Task: estimate the DFT-r2SCAN result for BaNiAuSn2 (space group P4/nmm).
Answer: N(EF) with SOC 0.51 per eV per atom